Computed values

P-4m2 InGaP₂(001) [zincblende (100)]/I-42d ZnSiAs₂(100) stack, lattice match 4 by r2SCAN+rVV10 with HSE06 band edges (remark: not checked against measurements) => E_v(InGaP₂) - E_v(ZnSiAs₂) -0.27 eV, E_c(InGaP₂) - E_c(ZnSiAs₂) -0.18 eV
Fm-3m CaF₂(110)/I4/mmm BaO₂(001) stack by r2SCAN+rVV10 with HSE06 band edges => E_v(CaF₂) - E_v(BaO₂) -3.76 eV, E_c(CaF₂) - E_c(BaO₂) 1.87 eV
Fm-3m MgS(100) on I41/a CaMoO4(001) by r2SCAN+rVV10 with HSE06 band edges => E_v(MgS) - E_v(CaMoO₄) 2.65 eV, E_c(MgS) - E_c(CaMoO₄) 1.67 eV
P2₁/c GeS₂(001)/R-3m NaYS₂(0001) stack by r2SCAN+rVV10 with HSE06 band edges => E_v(GeS₂) - E_v(NaYS₂) -2.38 eV, E_c(GeS₂) - E_c(NaYS₂) -2.10 eV
P4/nmm PbBrF(001)/Fd-3m Si(110) stack, lattice match 2 by r2SCAN+rVV10 with HSE06 band edges => E_v(PbBrF) - E_v(Si) -2.19 eV, E_c(PbBrF) - E_c(Si) -0.0438 eV
Pnma LaRhO₃(110)/P4₂/mnm SnO₂(101) stack, lattice match 2 by r2SCAN+rVV10 with HSE06 band edges => E_v(LaRhO₃) - E_v(SnO₂) 1.69 eV, E_c(LaRhO₃) - E_c(SnO₂) 0.983 eV
R3m GeTe(11-20)/P2₁/c Ba₂TiO₄(10-1) stack by r2SCAN+rVV10 with HSE06 band edges => E_v(GeTe) - E_v(Ba₂TiO₄) 3.39 eV, E_c(GeTe) - E_c(Ba₂TiO₄) -1.67 eV
P2₁/c As₂Se₃(010)/C2/c SrSiO₃(11-1) stack by r2SCAN+rVV10 with HSE06 band edges => E_v(As₂Se₃) - E_v(SrSiO₃) 2.61 eV, E_c(As₂Se₃) - E_c(SrSiO₃) -1.89 eV